DFT results

formula & symmetry & functional & remark & total magnetic moment per formula unit [μB] \\
\hline
TiLaKO$_4$ & P4/nmm & r2SCAN meta-GGA & - & 0.00 \\
FeCu$_3$Cl$_6$ & R$\bar{3}$ & r2SCAN+rVV10 & - & 0.00 \\
FeMnCo2Pd8 & P-31m & HISS & another spin order may be lower & 13.16 \\
SnNiF$_8$ & P$\bar{1}$ & r2SCAN+rVV10 & - & 0.00 \\
Hg$_2$AcCa & Fm$\bar{3}$m & r2SCAN meta-GGA & - & 0.00 \\
Pt$_3$MnO$_8$ & R$\bar{3}$m & rev-vdW-DF2 & other calculations of this phase find no net moment & 3.0 \\
RuZrSr$_2$O$_6$ & P4/mcc & MS2 & another spin order may be lower & 2.0 \\
Co$_2$Li$_9$Ca & P6/mmm & DFT-LDA & another spin order may be lower & 2.36 \\
Sc2TiFeO6 & Amm2 & DFT (PBE) & another spin order may be lower & 4.0 \\
CoRhReSi & F$\bar{4}$3m & HISS & another spin order may be lower & 5.0 \\
Fe$_2$CaS$_4$ & I422 & r2SCAN meta-GGA & - & 0.00 \\
In$_2$IBr & Pmmn & r2SCAN meta-GGA & - & 0.00 \\